According to r²SCAN, rhombohedral BaCeO3 (space group R-3c) has an energy above hull (E$_{hull}$) of 0.0 meV/atom, an energy of cohesion of 6.33 eV per atom and a crystal density of 6.30 g/cm³. In experiments on BaCeO3 (tetragonal), the density is 6.363 g/cm³.
At the r2SCAN+U level, Sr2CrTiO6 (space group C2/m) shows an energy above hull (E$_{hull}$) of 16 meV/atom and a crystal density of 5.34 g/cm³.
According to r2SCAN+rVV10, BaCdSbF (space group P4/nmm) has an energy above hull (E$_{hull}$) of 0.0 meV/atom, an energy of cohesion of 3.86 eV per atom, a crystal density of 6.36 g/cm³ and a formation enthalpy with spin-orbit coupling of -2.047 eV per atom.
According to r2SCAN+U, CaLaAgFeO$_{6}$ (space group P1) has an energy above hull (E$_{hull}$) of 77 meV/atom and a crystal density of 5.85 g/cm³.
At the r2SCAN+rVV10 level, InZrCl$_{5}$ (space group C2/c) shows an energy above hull (E$_{hull}$) of 70 meV/atom, an energy of cohesion of 3.96 eV per atom and a crystal density of 3.25 g/cm³.
According to r2SCAN+rVV10, RbTlGe$_{2}$Br$_{6}$ (space group C2/c) has an energy above hull (E$_{hull}$) of 36 meV/atom, an energy of cohesion of 2.95 eV per atom, a crystal density of 4.47 g/cm³ and a formation enthalpy with spin-orbit coupling of -0.913 eV per atom.
According to r2SCAN+rVV10, SrCa$_{2}$SnTe$_{4}$ (space group P2/m) has an energy above hull (E$_{hull}$) of 35 meV/atom, an energy of cohesion of 3.99 eV per atom, a crystal density of 4.95 g/cm³ and a formation enthalpy with spin-orbit coupling of -1.498 eV per atom.
According to r2SCAN+rVV10, Cs$_{4}$K$_{2}$BiP (space group P$\bar{6}$m2) has an energy above hull (E$_{hull}$) of 25 meV/atom, an energy of cohesion of 1.81 eV per atom, a crystal density of 3.82 g/cm³ and a formation enthalpy with spin-orbit coupling of -0.428 eV per atom.
At the r2SCAN+U+rVV10 level, Rb3MoBr6 (space group P21/c) shows an energy above hull (E$_{hull}$) of 14 meV/atom and a crystal density of 3.87 g/cm³.
According to r²SCAN, SrGa$_{3}$CmO$_{7}$ (space group Cmm2) has an energy above hull (E$_{hull}$) of 3 meV/atom, an energy of cohesion of 5.45 eV per atom, a crystal density of 6.44 g/cm³, a total magnetic moment of 0.00 μB per formula unit and a formation enthalpy with spin-orbit coupling of -2.611 eV per atom.
At the r2SCAN+rVV10 level, SnB2O3F2 (space group P31m) shows an energy above hull (E$_{hull}$) of 0.0 meV/atom, an energy of cohesion of 5.87 eV per atom, a crystal density of 4.60 g/cm³ and a formation enthalpy with spin-orbit coupling of -2.563 eV per atom.
At the r²SCAN level, SrYON (space group Pbcm) shows an energy above hull (E$_{hull}$) of 128 meV/atom, an energy of cohesion of 5.73 eV per atom and a crystal density of 4.61 g/cm³.
According to r²SCAN, Sr$_{3}$Tc$_{2}$O$_{7}$ (space group I4/mmm) has an energy above hull (E$_{hull}$) of 0.0 meV/atom, an energy of cohesion of 5.69 eV per atom and a crystal density of 5.92 g/cm³.
According to r2SCAN+rVV10, CaHI$_{2}$ (space group C2/m) has an energy above hull (E$_{hull}$) of 20 meV/atom, an energy of cohesion of 3.23 eV per atom, a crystal density of 3.66 g/cm³ and a formation enthalpy with spin-orbit coupling of -1.353 eV per atom.
At the r2SCAN+rVV10 level, C$_{18}$H$_{30}$Br$_{2}$N$_{6}$O$_{8}$ (space group P$\bar{1}$) shows an energy above hull (E$_{hull}$) of 189 meV/atom, an energy of cohesion of 4.50 eV per atom and a crystal density of 1.80 g/cm³.
According to r²SCAN, VRhSn (space group F-43m) has an energy above hull (E$_{hull}$) of 69 meV/atom, an energy of cohesion of 4.80 eV per atom, a crystal density of 8.32 g/cm³ and a formation enthalpy with spin-orbit coupling of -0.339 eV per atom.
At the r2SCAN+rVV10 level, C$_{12}$H$_{16}$CaK$_{2}$N$_{12}$O$_{16}$ (space group C2/m) shows an energy above hull (E$_{hull}$) of 6 meV/atom, an energy of cohesion of 4.97 eV per atom and a crystal density of 2.02 g/cm³.
At the r2SCAN+rVV10 level, Ba2AgBi (space group Fm-3m) shows an energy above hull (E$_{hull}$) of 48 meV/atom, an energy of cohesion of 3.33 eV per atom, a crystal density of 6.76 g/cm³ and a formation enthalpy with spin-orbit coupling of -0.784 eV per atom.
According to r2SCAN+rVV10, Ba$_{2}$Bi$_{2}$S$_{5}$ (space group C2/m) has an energy above hull (E$_{hull}$) of 90 meV/atom, an energy of cohesion of 4.07 eV per atom, a crystal density of 5.27 g/cm³ and a formation enthalpy with spin-orbit coupling of -1.222 eV per atom.
According to r2SCAN+U, NH$_{4}$VP$_{2}$O$_{7}$ (space group P2$_{1}$/c) has an energy above hull (E$_{hull}$) of 0.0 meV/atom and a crystal density of 2.68 g/cm³.
At the r2SCAN+rVV10 level, K$_{2}$AgVS$_{4}$ (space group Fddd) shows an energy above hull (E$_{hull}$) of 0.0 meV/atom, an energy of cohesion of 3.89 eV per atom and a crystal density of 2.99 g/cm³.
According to r2SCAN+rVV10, Rb$_{2}$CeU$_{2}$Se$_{6}$ (space group C2/m) has an energy above hull (E$_{hull}$) of 11 meV/atom, an energy of cohesion of 4.85 eV per atom, a crystal density of 5.50 g/cm³ and a formation enthalpy with spin-orbit coupling of -1.735 eV per atom.
According to r2SCAN+rVV10, C$_{10}$H$_{14}$N$_{2}$NiO$_{6}$ (space group P2$_{1}$) has an energy above hull (E$_{hull}$) of 136 meV/atom, an energy of cohesion of 4.78 eV per atom and a crystal density of 1.66 g/cm³.
According to r2SCAN+U, Cu$_{2}$AlCrO$_{4}$ (space group P$\bar{3}$m1) has an energy above hull (E$_{hull}$) of 9 meV/atom and a crystal density of 5.41 g/cm³.